Mg₂UTeO₈ [Cmmm] by r2SCAN → distance to the next valence band 0.36 eV
C₁₀H₁₁F₄N₃O₆ [C2] by r²SCAN+rVV10 → distance to the next valence band 0.01 eV
SmTb2YN4 [P2/m] by r2SCAN → distance to the next valence band 0.00 eV
Ga₂ThBr₆ [Pnnm] by r²SCAN+rVV10 → distance to the next valence band 0.46 eV
PdSe₂Cl₆ [C2/c] by r²SCAN+rVV10 → distance to the next valence band 0.00 eV
CsKIn₂Cl₄ [P2/m] by r²SCAN+rVV10 → distance to the next valence band 0.78 eV
Rb3Ta3O6(BO3)2 [P-62m] by r2SCAN → distance to the next valence band 0.00 eV
BaGaNpO₆ [P312] by r2SCAN → distance to the next valence band 0.04 eV
Ba11Cd6Sb12 [C2/m] by r²SCAN+rVV10 → distance to the next valence band 0.07 eV
Cs₆Br₂ClF₃ [C2/m] by r²SCAN+rVV10 → distance to the next valence band 0.00 eV
Pb₃MgBr₈ [R-3m] by r²SCAN+rVV10 → distance to the next valence band 0.00 eV
TlBeCl₃ [C2/m] by r²SCAN+rVV10 → distance to the next valence band 0.22 eV
silver monofluorophosphate [C2/c] by r2SCAN → distance to the next valence band 0.00 eV
TiFeIrAl [F-43m] by r2SCAN → distance to the next valence band 0.00 eV
Zr₃SnO₈ [I-42m] by r2SCAN → distance to the next valence band 0.00 eV
C₇H₁₅NaO₇Te [P2₁] by r²SCAN+rVV10 → distance to the next valence band 0.00 eV
RbLuSe₄ [P4/nbm] by r²SCAN+rVV10 → distance to the next valence band 0.80 eV
RaThAs₂ [R-3m] by r²SCAN+rVV10 → distance to the next valence band 0.00 eV
CaSnS₃ [R-3] by r2SCAN → distance to the next valence band 0.00 eV
Tl₂GeSe₂S [C2/m] by r²SCAN+rVV10 → distance to the next valence band 0.04 eV
Na₅InCl₈ [Cmmm] by r²SCAN+rVV10 → distance to the next valence band 0.04 eV
TaP₂NCl₁₂ [C2/c] by r²SCAN+rVV10 → distance to the next valence band 0.00 eV
wurtzite InSb [P63mc] by r²SCAN+rVV10 → distance to the next valence band 0.00 eV
Li₃CuO₂ [Ibam] by r2SCAN → distance to the next valence band 1.26 eV